DFT results

- orthorhombic CuMgVO4 (Cmcm): r2SCAN shifted to the HSE06 gap index of refraction for a-polarized light (589 nm) 2.12, RI at 589 nm (along b) 2.33, refractive index nc at 589 nm 2.87
- triclinic Np2O5Cl4 (P-1): r2SCAN shifted to the HSE06 gap + SOC index of refraction at 589 nm along a principal axis tilted 35° from a 2.05, refractive index (589 nm, 17° from c) 2.73, refractive index at 589 nm in a direction 48° from the b axis 3.21
- monoclinic CsLiOs2O8 (C2/m): r2SCAN shifted to the HSE06 gap index of refraction at 589 nm along a principal axis tilted 35° from a 1.88, refractive index at 589 nm in a direction 37° from the b axis 1.98, refractive index (589 nm, 48° from c) 2.05
- triclinic SrIn(BF4)F2 (P1): r2SCAN+rVV10 shifted to the HSE06 gap refractive index (589 nm, 24° from c) 1.58, refractive index at 589 nm in a direction 15° from the b axis 1.61, index of refraction at 589 nm along a principal axis tilted 20° from a 1.64
- trigonal RbBiMnI6 (P312): r2SCAN+U+rVV10 shifted to the HSE06 gap index of refraction at 589 nm for light polarized perpendicular to the c-axis 2.35, refractive index nc at 589 nm 2.25
- triclinic RbSbSeS (P-1): r2SCAN+rVV10 shifted to the HSE06 gap refractive index at 589 nm in a direction 22° from the b axis 2.22, index of refraction at 589 nm along a principal axis tilted 24° from a 2.65, refractive index (589 nm, 14° from c) 3.18
- triclinic BaGaB4O8(OH)·H2O (P-1): r2SCAN shifted to the HSE06 gap refractive index (589 nm, 41° from c) 1.58, index of refraction at 589 nm along a principal axis tilted 22° from a 1.61, refractive index at 589 nm in a direction 35° from the b axis 1.65
- monoclinic Tl4ThSe4 (C2/m): r2SCAN+rVV10 shifted to the HSE06 gap RI at 589 nm (along b) 3.45, refractive index (589 nm, 50° from c) 3.48, index of refraction at 589 nm along a principal axis tilted 19° from a 3.75
- tetragonal Ca2AlNbO6 (I4/m): r2SCAN shifted to the HSE06 gap index of refraction at 589 nm for light polarized perpendicular to the c-axis 2.08, refractive index nc at 589 nm 2.10
- LiAgInF6 (P42nm): r2SCAN shifted to the HSE06 gap index of refraction at 589 nm for light polarized perpendicular to the c-axis 1.71, refractive index nc at 589 nm 1.59
- monoclinic CrP2O8 (C2/c): r2SCAN shifted to the HSE06 gap RI at 589 nm (along b) 3.36, refractive index (589 nm, 38° from c) 2.05, index of refraction at 589 nm along a principal axis tilted 21° from a 2.46
- monoclinic ErScO2Se (P21/m): r2SCAN shifted to the HSE06 gap refractive index at 589 nm nearly normal to the bc plane 2.31, RI at 589 nm (along b) 2.35, refractive index (589 nm, 3° from c) 2.49
- monoclinic SmDyEr2N4 (P2/m): r2SCAN shifted to the HSE06 gap refractive index approximately perpendicular to (001) at a wavelength of 589 nm 2.88, index of refraction at 589 nm along a principal axis tilted 3° from a 2.88, RI at 589 nm (along b) 2.89
- orthorhombic RbAgThS3 (Cmcm): r2SCAN+rVV10 shifted to the HSE06 gap index of refraction for a-polarized light (589 nm) 2.49, RI at 589 nm (along b) 2.27, refractive index nc at 589 nm 2.49
- tetragonal Cs2NbI4F2 (I4/mmm): r2SCAN+rVV10 shifted to the HSE06 gap index of refraction at 589 nm for light polarized perpendicular to the c-axis 1.98, refractive index nc at 589 nm 1.77
- GdYCF2 (P3m1): r2SCAN shifted to the HSE06 gap index of refraction at 589 nm for light polarized perpendicular to the c-axis 3.49, refractive index nc at 589 nm 2.63